First-principles data

## ZnMnSc2C (#123)
r²SCAN results
average interband ε₂ between 800 and 2500 nm: 17

## LaMgZnIn2 (I-4m2)
r²SCAN results
average interband ε₂ between 800 and 2500 nm: 36

## Th6Si2PTe3 (#12)
r²SCAN+rVV10 results
average interband ε₂ between 800 and 2500 nm: 18

## RhPdNiS4 (#74)
r²SCAN results
average interband ε₂ between 800 and 2500 nm: 26

## Rh2BiSe2 (#11)
r²SCAN results
average interband ε₂ between 800 and 2500 nm: 29

## Zn5Au4Rh (#123)
r²SCAN results
average interband ε₂ between 800 and 2500 nm: 45

## AlZn2CuIr2Zr3 (#38)
r²SCAN results
average interband ε₂ between 800 and 2500 nm: 40

## Ga3Ta5B (#193)
r²SCAN results
average interband ε₂ between 800 and 2500 nm: 34

## ordered Ba0.5Ca0.5PtSn2 (#38)
r²SCAN results
average interband ε₂ between 800 and 2500 nm: 22

## AuCuZr2 (#99)
r²SCAN results
average interband ε₂ between 800 and 2500 nm: 19

## Cu2Pt9W (#123)
r²SCAN results
average interband ε₂ between 800 and 2500 nm: 67

## Ga2MoTa3C2 (#156)
r²SCAN results
average interband ε₂ between 800 and 2500 nm: 33